C<sub>12</sub>H<sub>16</sub>Cl<sub>2</sub>N<sub>4</sub>Ni in P2<sub>1</sub>/c, No. 14 by r2SCAN+rVV10 → effective density of valence states at 300 K 3.7e+20 per cm³, distance to the next valence band of its spin 0.00 eV, distance to the valence top of the other spin 0.64 eV